Simulation summary

compound; symmetry; functional; thermal pressure coefficient along the a axis at 300 K [MPa/K]; ∂P_b/∂T at constant strain at 300 K [MPa/K]; thermal pressure slope ∂P_th/∂T along c at 300 K [MPa/K]
hausmannite (manganese(II,III) oxide); -; r2SCAN+U; 2.5; 2.5; 3.2
chalcopyrite CuBSe2; I-42d; r2SCAN meta-GGA; 3.0; 3.0; 2.1